When Hᵢ in zirconium nitride bromide (R3̄m) is calculated with DD-RSH-CAM, the charge-state transition level (+1/-1) referenced to the VBM is 2.23 eV and the charge-state transition level (+1/-1) under the CBM is 0.67 eV.

When Sr3Cr2O6 (I4/mmm) is calculated with r2SCAN+U, the rms thermal displacement of Sr atoms parallel to c at 298 K is 0.072 angstrom, the u_rms of Sr perpendicular to c at 298 K is 0.077 angstrom, the rms thermal displacement of Cr atoms parallel to c at 298 K is 0.064 angstrom, the u_rms of Cr perpendicular to c at 298 K is 0.057 angstrom, the rms thermal displacement of O atoms parallel to c at 298 K is 0.087 angstrom and the u_rms of O perpendicular to c at 298 K is 0.088 angstrom.

We ran r2SCAN+rVV10 with HSE06 band edges on F(Te) in La₂MgZnTe₅ (Cmc2₁) (lattice site 4a (0 0.29 0.02), growth environment most favourable for its incorporation) (remark: further charges may be stable) and found that its formation energy with the Fermi level at midgap is 1.16 eV.

When Na₃ReCl₇ (Cm) is calculated with r2SCAN+rVV10, the Vzz at the Re nucleus is 6.01 ×10²¹ V/m², the asymmetry parameter of the electric field gradient at Re is 0.08, the magnitude of e²qQ/h at the Re site is 282 MHz and the highest Re NQR frequency is 84.4 MHz.

We ran r2SCAN+SOC on holes in Cu2ZnSiSe4 (I-4) (remark: The undoped crystal's own electrons and holes change the coefficient by 10 μV/K or more up to 10¹⁸ per cm³ at 900 K, and the second set's often at heavier doping and lower temperature too. Those values hang on the gap, and on giving electrons and holes the same relaxation time. r2SCAN usually makes a gap too narrow. HSE06 gives these bands a gap of 1.87 eV) and found that its thermopower S with 1e+18 carriers/cm³ at 600 K is 690 uV/K, its thermopower S with 1e+19 carriers/cm³ at 600 K is 492 uV/K, its thermopower S with 1e+20 carriers/cm³ at 600 K is 301 uV/K and its thermopower S with 1e+21 carriers/cm³ at 600 K is 138 uV/K.

We ran PBEsol+U on perovskite YTiO3 (Pnma) and found that its highest polar LO phonon frequency is 684 1/cm.

When the (332) Ta₄Nb₄Ru surface (I4/mmm) is calculated with r2SCAN+rVV10, the electron work function is 3.9 eV.

When K₂IClF₂ (I4mm) is calculated with LDA, the average volume per atom is 22 A^3/atom.

We ran r2SCAN+SOC on electrons as charge carriers in SrCuSbTe₃ (P2₁/m) (remark: The undoped crystal's own electrons and holes change the coefficient by 10 μV/K or more up to 10¹⁸ per cm³ at 600 K and up to 10¹⁹ at 900 K, and the second set's often at heavier doping and lower temperature too. Those values hang on the gap, and on giving electrons and holes the same relaxation time. r2SCAN usually makes a gap too narrow. HSE06 gives these bands a gap of 0.89 eV) and found that its thermopower S with 1e+18 carriers/cm³ at 600 K is -273 uV/K, its thermopower S with 1e+19 carriers/cm³ at 600 K is -294 uV/K, its thermopower S with 1e+20 carriers/cm³ at 600 K is -133 uV/K and its thermopower S with 1e+21 carriers/cm³ at 600 K is -48 uV/K.

We ran PBEsol on Ti₅Te (C2/m) and found that its total magnetic moment per atom is 0.0 μ_B/atom.

When zircon-type ScVO4 (I41/amd) is calculated with r2SCAN+rVV10, the density is 3.81 g/cm^3, the decomposition energy (negative if stable) is -81 meV atom⁻¹ and the E_coh per atom is 6.61 eV atom⁻¹. In the lab, it shows a density of 3600 kg/m³.

When K₂BaGeO₄ (I4̄) is calculated with r2SCAN+SOC, the spin splitting of the valence band is 32 meV and the conduction band spin-splitting energy is 0.00 meV.

When Ca₂GaGe₂ (P4/mbm) is calculated with r2SCAN, the Im ε_inter at ħω = 0.5 eV is 37, the Im ε_inter at ħω = 0.75 eV is 35, the Im ε_inter at ħω = 1 eV is 33, the Im ε_inter at ħω = 1.25 eV is 28, the Im ε_inter at ħω = 1.5 eV is 25 and the Im ε_inter at ħω = 2 eV is 17.

We ran r2SCAN+rVV10 on cubic YAg (100) on cubic hafnium nitride (100) and found that its ideal work of separation (W_sep) is 2.21 J m-2, its shortest interatomic distance across the interface is 2.60 angstrom and its ΔΦ (YAg relative to HfN) is 1.23 eV.

We ran HSE06 on F(O) in anatase titanium(IV) oxide (I4₁/amd) (remark: further charges may be stable) and found that its charge-state transition level (+1/0) under the CBM is 0.00 eV.

We ran r2SCAN+SOC on marcasite-type RuAs2 (Pnnm) (remark: The undoped crystal's own electrons and holes change the coefficient by 10 μV/K or more up to 10¹⁸ per cm³ at 600 K and up to 10²⁰ at 900 K, and the second set's often at heavier doping and lower temperature too. Those values hang on the gap, and on giving electrons and holes the same relaxation time. r2SCAN usually makes a gap too narrow. HSE06 gives these bands a gap of 0.97 eV) and found that its intrinsic carrier concentration at 300 K is 5.1e+14 cm^-3, its intrinsic carrier concentration at 600 K is 6e+17 cm^-3 and its intrinsic carrier concentration at 900 K is 9.2e+18 cm^-3.

We ran r2SCAN+rVV10 with HSE06 band edges on cubic indium phosphide (100)/orthorhombic barium germanate (001) and found that its hole barrier from InP into BaGeO₃ is 3.01 eV and its electron barrier from BaGeO₃ into InP is -1.12 eV.

When the (110) La₂PdAl₂ surface (C2/m) (thickness t = 8.4 Å) is calculated with OFR2 (remark: doubtful: it includes the strain energy of another functional's geometry), the surface energy σ is 1.1 J m-2.

We ran r2SCAN+U on Mn₃O₂(BO₃) (P2/m) and found that its incompressibility is 164 GPa.

When YCr₂AlO₆ (R3) (R3 ordering, 12% unlike pairs) is calculated with PET-OMat-S+D3(BJ) (machine-learned potential) (remark: not the ground state), the average volume per atom is 11 A^3/atom.

We ran r2SCAN on SrZnGe (P6₃/mmc) and found that its absorptance averaged over the solar spectrum in the opaque limit is 53 %, its light transmittance τv of a 10 nm layer is 21 %, its spectral extent of optical hyperbolicity is 0.00 eV and its mean imaginary dielectric constant ε₂ due to interband transitions at wavelengths of 800 to 2500 nm is 8.1.

We ran r2SCAN+rVV10 on KBiTe2 (R-3m) and found that its phonon contribution to the Helmholtz free energy (T = 50 K) is 14 meV atom⁻¹, its phonon contribution to the Helmholtz free energy (T = 100 K) is 6 meV atom⁻¹, its phonon contribution to the Helmholtz free energy (T = 200 K) is -27 meV atom⁻¹, its phonon contribution to the Helmholtz free energy (T = 298 K) is -72 meV atom⁻¹, its phonon contribution to the Helmholtz free energy (T = 600 K) is -255 meV atom⁻¹ and its phonon contribution to the Helmholtz free energy (T = 1000 K) is -558 meV atom⁻¹.

We ran r2SCAN+rVV10 on C₃₂H₃₀S₂ (P1̄) and found that its Vzz at the S nucleus is -25.2 ×10²¹ V/m², its asymmetry parameter of the electric field gradient at S is 0.64, its magnitude of e²qQ/h at the S site is 42.3 MHz and its highest S NQR frequency is 22.5 MHz.

When Fe₆OF₁₁ (Cm) is calculated with r2SCAN+U and HSE06, the maximum longitudinal piezoelectric coefficient e33* is 0.20 C m⁻², the maximum longitudinal piezoelectric coefficient d33* is 2.3 pC/N, the maximum shear piezoelectric coefficient d is 3.3 pC/N, the abs(dh) is 0.3 pC/N, the max. longitudinal piezo voltage constant g is 34.3 mV m/N and the highest thickness coupling coefficient k_t² is 0.4 %.